Within r2SCAN+U, Ba2YMoO6 (barium yttrium molybdenum oxide) (space group P2_1/c, #14) is found to have a mean Bader basin volume (Ba) of 22.8 Å³, a mean Bader basin volume (Y) of 11.8 Å³, a mean Bader basin volume (Mo) of 9.1 Å³ and a mean Bader basin volume (O) of 13.7 Å³. Within r2SCAN+rVV10, C24H22CuN4O10S2 (space group P-1) is found to have a mean Bader basin volume (N) of 13.0 Å³, a mean Bader basin volume (H) of 4.8 Å³, a mean Bader basin volume (Cu) of 9.4 Å³, a mean Bader basin volume (C) of 9.8 Å³, a mean Bader basin volume (O) of 17.3 Å³ and a mean Bader basin volume (S) of 5.1 Å³.